Computed values

DFT (PBEsol) predicts that aluminum gallium phosphide (AlGa3P4) (P3m1) has a volume of the conventional unit cell of 161.3 Å³, a number of atoms in the cell of 8 and a volume per atom of 20.17 Å³. WC predicts that intermetallic Ta2Ga (I4/mmm) has a volume of the conventional unit cell (Z = 2) of 100.6 Å³. DFT (PBEsol) gives hafnium tantalum palladium antimonide (Hf3TaPd2Sb6) (Fmm2) a volume of the conventional unit cell of 1012 Å³ and a number of formula units Z of 4. DFT (PBEsol) gives zirconium tungsten molybdenum nitride (ZrWMoN2) (Cc) a volume of the conventional unit cell of 240.0 Å³ and a number of formula units Z of 4. PET-OMAD-S+D3(BJ) (machine-learned potential) gives LiAgHgSnS3Te (P1) a volume of the conventional unit cell of 190.7 Å³ and a number of formula units Z of 1. MS1 gives beta-silver orthovanadate a volume of the conventional unit cell of 248.9 Å³, a number of atoms in the cell of 16 and a volume per atom of 15.56 Å³. SevenNet-0 (machine-learned potential) predicts that Mg2AgSn2 (I41/amd) (remark: doubtful: it relaxed to a cell whose proportions differ from the given one's by over 8%) has a volume of the conventional unit cell of 481.6 Å³ and a number of atoms in the cell of 20. Stillinger-Weber (force field) predicts that HgZn3Se4 (P3m1) has a volume of the conventional unit cell of 192.1 Å³ and a number of atoms in the cell of 8. vdW-DF-C09 predicts that wurtzite InN (P63mc) has a volume of the conventional unit cell of 63.96 Å³ and a number of formula units Z of 2. SevenNet-0+D3(BJ) (machine-learned potential) predicts that MgS2O6 (R3) has a volume of the conventional unit cell (hexagonal axes, 27 atoms) of 372.0 Å³. BEEF-vdW gives intermetallic Zr4Au3In (P4/mmm) a volume of the conventional unit cell (Z = 1) of 164.7 Å³. r2SCAN+rVV10 predicts that manganese telluride (Mn5Te8) (C2/m) has a volume of the conventional unit cell (Z = 2) of 675.0 Å³ and a volume per atom of 25.96 Å³. r2SCAN+rVV10 predicts that CsSiTe3 (Cc) has a volume of the conventional unit cell (40 atoms) of 1524 Å³. r2SCAN meta-GGA predicts that Cu3Au-type MgPt3 has a volume of the conventional unit cell of 60.64 Å³, a number of formula units Z of 1 and a volume per atom of 15.16 Å³. r2SCAN+rVV10 gives lanthanum aluminum oxide (LaAl3O6) (C2/c) a volume of the conventional unit cell (Z = 4) of 451.6 Å³ and a volume per atom of 11.29 Å³. DFT (PBEsol) gives Mg5ZnGa4 (P4/mmm) a volume of the conventional unit cell of 183.8 Å³ and a number of formula units Z of 1. PET-OMAD-S (machine-learned potential) predicts that Cu2Sn3GeTe6 (C2/m) has a volume of the conventional unit cell of 613.4 Å³ and a number of atoms in the cell of 24. r2SCAN meta-GGA predicts that cobalt nickel germanide (CoNiGe4) (R-3m) has a volume of the conventional unit cell (hexagonal axes, Z = 3) of 267.7 Å³. r2SCAN meta-GGA gives LaIrGe2 (Cmcm) a volume of the conventional unit cell of 333.6 Å³ and a number of formula units Z of 4. r2SCAN meta-GGA predicts that sodium beryllium aluminum oxide (NaBe2AlO4) (R-3m) has a volume of the conventional unit cell (hexagonal axes, Z = 3) of 195.6 Å³. r2SCAN meta-GGA predicts that CaNiIn2 (Cmcm) has a volume of the conventional unit cell (16 atoms) of 341.0 Å³. DFT (PBEsol) gives intermetallic MgRhSn (Pnma) a volume of the conventional unit cell (12 atoms) of 239.6 Å³. r2SCAN meta-GGA predicts that Ac2ClF5 (Immm) has a volume of the conventional unit cell of 309.3 Å³ and a number of atoms in the cell of 16. PET-MAD-S 1.6 (machine-learned potential) gives hafnium silicate (P-421m) a volume of the conventional unit cell (12 atoms) of 120.4 Å³. r2SCAN meta-GGA predicts that intermetallic ScVCu4Al2 (P4/mmm) has a volume of the conventional unit cell (Z = 1) of 110.3 Å³. PBE+U gives europium silver aluminum silicide (Eu2AgAl6Si4) (R-3m) a volume of the conventional unit cell (hexagonal axes) of 833.0 Å³ and a number of formula units Z of 3. DFT-LDA gives SbAs3N4O4 (P1) a volume of the conventional unit cell of 184.9 Å³, a number of atoms in the cell of 12 and a volume per atom of 15.40 Å³. GFN1-xTB (tight binding) gives Ga5AlAs6 (P3m1) a volume of the conventional unit cell of 283.9 Å³, a number of formula units Z of 1 and a volume per atom of 23.66 Å³. r2SCAN meta-GGA predicts that intermetallic Y3Ni2Cu9 (Immm) has a volume of the conventional unit cell of 424.2 Å³ and a number of formula units Z of 2. SOGGA11 predicts that B3N2P (Imm2) has a volume of the conventional unit cell of 90.33 Å³ and a number of atoms in the cell of 12. HSE06 hybrid DFT predicts that rubidium copper antimonide (Rb3Cu3Sb2) (R-3m) has a volume of the conventional unit cell (hexagonal axes, Z = 3) of 772.3 Å³. PBE0 predicts that corundum-type indium oxide has a volume of the conventional unit cell (hexagonal axes) of 380.1 Å³, a number of atoms in the cell of 30 and a volume per atom of 12.67 Å³.